Simulation summary

Q: What does r2SCAN give for a solid solution of arsenic in ruthenium?
A: The slope of SFE versus solute concentration is -46.273 mJ/m² per at.%, the γ_SFE (pure host metal) is 702.062 mJ/m² and the ΔV per solute atom is 1.249 Å^3.